formula  symmetry  system  method  remark  result  measured
Co3PdNi3  I4mm  -  WC  -  mean density of states in a window of roughly ±0.2 eV centred on E$_{F}$ 1.198 states/eV per atom; spin polarisation in the vicinity of the Fermi level -73.70 %; largest on-site spin moment 1.780 μ_B  -
Hf2Co2Pt2ZnAl  P-4m2  -  r²SCAN  -  magnitude of C$_{Q}$(Zn) 0.288 MHz; highest-frequency Zn NQR line 0.082 MHz; EFG V$_{zz}$ (Al) -0.02 ×10²¹ V/m²  -
Ca$_{2}$Sr$_{2}$Sb$_{2}$O  I4/mmm  -  r²SCAN  -  shear elastic modulus 35 GPa; modulus of elasticity 85 GPa  -
Cs$_{3}$SbS$_{3}$  P2$_{1}$3  -  r2SCAN+rVV10  -  n(Cs 5p) per atom summed over filled states 6.0; normalized first moment of the occupied Cs 5p projected density of states about the VBM -7.90 eV; n(Sb 5s) per atom summed over filled states 1.7; normalized first moment of the occupied Sb 5s projected density of states about the VBM -8.33 eV; n(Sb 5p) per atom summed over filled states 2.7; n(S 3p) per atom summed over filled states 5.0  -
Sn$_{3}$PdAu$_{4}$  Pmm2  -  GGA-PBEsol  -  ΔH$_{f}$ -0.11 eV atom⁻¹  -
Hf2Cu7  C2/m  -  r²SCAN  -  width of the photon-energy range with hyperbolic dispersion 0.00 eV; mean imaginary part of the interband dielectric function from 800 to 2500 nm 46  -
Ca8SbAs5  I-4  -  r2SCAN+rVV10  -  plasma frequency 1.90 eV; r.m.s. Fermi speed 2.20 ×10⁵ m/s; resistivity–mean free path product (ρλ) 34.6 ×10⁻¹⁶ Ω m²; smallest intraband plasma frequency 1.87 eV; ω$_{p}$,max 1.92 eV; ρ$_{0λ}$ along the best axis 33.8 ×10⁻¹⁶ Ω m²  -
orthorhombic ScAlN$_{2}$(010)/fcc Rh(100)  -  -  r2SCAN+rVV10  this method missed its lab check  bulk static ε$_{r}$ of the film material along the surface normal 9.84; bulk ε$_{∞}$,zz of the film material (z along the film normal) 5.24  -
In$_{2}$Ti$_{6}$C  Fm$\bar{3}$m  -  r²SCAN  -  EFG V$_{zz}$ (Ti) -6.88 ×10²¹ V/m²; titanium electric field gradient (EFG) asymmetry parameter 0.00; magnitude of C$_{Q}$(Ti) 41.1 MHz; highest-frequency Ti NQR line 8.81 MHz; EFG V$_{zz}$ (In) 0.00 ×10²¹ V/m²; EFG V$_{zz}$ (C) 0.00 ×10²¹ V/m²  -
TaNa$_{3}$Se$_{3}$S  R3m  -  r2SCAN+rVV10  -  conduction-band effective mass 2.70 m₀  -
Ti$_{3}$Pb$_{2}$O$_{8}$  C2/m  F-for-O substitution, Wyckoff site 8j, x = 0.09, y = 0.23, z = 0.89, optimal growth conditions for forming the defect  r2SCAN+rVV10 with HSE06 band edges  further charges may be stable  defect formation energy at mid-gap -0.22 eV  -
Al$_{2}$CuSbSe$_{2}$  I$\bar{4}$m2  in the unit cell of CuAl$_{2}$AsSe$_{2}$  M05-2X  -  computed band-gap energy 3.68 eV  -
hexagonal NbB$_{2}$(10$\bar{1}$1)/tetragonal SrNb$_{4}$O$_{6}$(001)  -  -  r2SCAN+rVV10  -  work of separation 1.54 J m⁻²; minimum atom–atom distance between film and substrate 2.41 Å; Φ(NbB$_{2}$) − Φ(SrNb$_{4}$O$_{6}$) 3.08 eV  -
Na$_{2}$FrAsS$_{4}$  I$\bar{4}$2m  -  HSE  -  cell length a 7.242 Å; unit-cell parameter c 8.993 Å  -
SnSc$_{4}$Se$_{3}$  Cmmm  biaxially strained by -2.25% in the (010) plane, cell otherwise fixed  rMS-RPBEl  -  mean density of states in a window of roughly ±0.2 eV centred on E$_{F}$ 0.418 states/eV per atom  -
MnBa$_{2}$P$_{2}$O$_{8}$  C2/m  -  HISS  -  net magnetic moment μ 0.38 μB/atom  -
Mg$_{3}$SrGe$_{2}$  C2/m  -  r²SCAN  -  product of resistivity and electron mean free path along the least favourable axis 126 ×10⁻¹⁶ Ω m²  -
Tl2SrPaBr8  P2/m  -  r2SCAN+rVV10  -  energy above the hull (EAH) 86 meV atom⁻¹; cohesive energy E$_{c}$ 3.69 eV atom⁻¹; ρ 4.94 g cm⁻³; formation enthalpy with spin-orbit coupling -1.541 eV atom⁻¹  -
cadmium sulfide (CdS)  P6$_{3}$mc  Li-for-Cd substitution, 2b position, (x, y, z) = (1/3, 2/3, 0.83), growth chemical potentials giving the defect its lowest E$_{form}$  r2SCAN+rVV10 with HSE06 band edges  -  formation energy E$_{f}$ of the defect with charge +1 for a Fermi level at the top of the valence band 1.10 eV; formation energy E$_{f}$ of the defect with charge 0 for a Fermi level at the top of the valence band 1.17 eV; formation energy E$_{f}$ of the defect with charge -1 for a Fermi level at the top of the valence band 1.51 eV  -
a-Al–Si–O (25 at.% Al, 12.5 at.% Si and 62.5 at.% O)  -  As-for-Al substitution, site-to-site average  HSE  this method failed its lab check; a learned potential made the glass; HSE06 spreads holes too much in silica  (+2/+1) double donor level above the valence band 2.36 eV; (+2/+1) double donor level below the conduction band 3.38 eV; (+1/0) donor level above the valence band 1.65 eV; (+1/0) donor level below the conduction band 4.09 eV; (0/-1) acceptor level above the valence band 4.65 eV; (0/-1) acceptor level below the conduction band 1.09 eV  -
scheelite-type thorium germanate  -  -  r²SCAN  -  r.m.s. amplitude of thermal vibration of Th along the c-axis at T = 298 K 0.058 Å; rms vibrational amplitude of thorium in a direction perpendicular to c at 298 K 0.062 Å; r.m.s. amplitude of thermal vibration of Ge along the c-axis at T = 298 K 0.066 Å; rms vibrational amplitude of germanium in a direction perpendicular to c at 298 K 0.056 Å; r.m.s. amplitude of thermal vibration of O along the c-axis at T = 298 K 0.082 Å; rms vibrational amplitude of oxygen in a direction perpendicular to c at 298 K 0.080 Å  -
CrGaZnO$_{4}$  Imma  -  r2SCAN+U  -  elastic modulus c$_{11}$ 328 GPa; elastic modulus c$_{12}$ 112 GPa; elastic modulus c$_{13}$ 160 GPa; elastic modulus c$_{22}$ 308 GPa; elastic modulus c$_{23}$ 159 GPa; elastic modulus c$_{33}$ 284 GPa  -
NbSi$_{4}$C$_{5}$  I$\bar{4}$  -  PET-OMAD-S (machine-learned potential)  -  VRH shear modulus G 94.89 GPa; aggregate Young's modulus Y (VRH) 245.8 GPa; elastic stiffness coefficient c$_{11}$ 301.8 GPa; elastic stiffness coefficient c$_{12}$ 146.9 GPa; elastic stiffness coefficient c$_{13}$ 150.8 GPa; elastic stiffness coefficient c$_{33}$ 296.6 GPa  -
NiTi2S4  Cm  -  r²SCAN  -  Re(ε) at 633 nm 7.1; imaginary relative permittivity (2nk) at 633 nm 13  -
Ga2AsSe4  P4/nnc  -  r2SCAN+rVV10  -  first-order pressure coefficient of the electronic gap -10.3 meV/GPa; computed band-gap deformation potential dE_g/d ln V 0.30 eV; inverse volume compressibility 29.1 GPa  -
CrAlGeSe$_{5}$  C2/m  -  r2SCAN+rVV10  -  average volume per atom 24.6 A^3/atom  -
Al$_{3}$Ni$_{12}$Mo  P4/mmm  -  r²SCAN  -  density of states at the Fermi energy 0.43 per eV per atom  -
Sr$_{4}$AsPCl$_{2}$  P2/m  -  r2SCAN+rVV10 shifted to the HSE06 gap  -  computed absorption threshold measured from the band-gap energy 0.20 eV; direct absorption onset at α = 10 μm⁻¹ 2.55 eV; α$_{dir}$(589 nm) 0.32 per μm; photovoltaic efficiency limit of a 0.5 μm film from direct optical transitions 17.7 %  -
SnSr$_{3}$As$_{4}$  Pnma  Te-for-As substitution, 4c site (0.02, 0.25, 0.39)  r2SCAN+rVV10 with HSE06 band edges  further charges may be stable  (+1/0) donor level above the valence band 0.99 eV; (+1/0) donor level below the conduction band 0.15 eV  -
WVZr  Imma  uniaxial [001] strain of -1.2%  r²SCAN  -  mean density of states in a window of roughly ±0.2 eV centred on E$_{F}$ 1.190 states/eV per atom; elastic strain energy 0.917 meV atom⁻¹; uniaxial stress σ (positive in tension) -1.404 GPa  -
lanthanum phosphate (LaPO$_{4}$)  Pnma  -  r²SCAN  -  energy above the hull (EAH) 57 meV atom⁻¹; cohesive energy E$_{c}$ 6.35 eV atom⁻¹; ρ 4.35 g cm⁻³  LaPO4 (monazite, P21/c): density = 5.08 g/cm³ (calculated from cell)
Cu$_{2}$La$_{2}$S$_{5}$  P4$_{2}$/m  -  PET-OMat-S (machine-learned potential)  -  ΔH$_{f}$ -1.23 eV atom⁻¹  -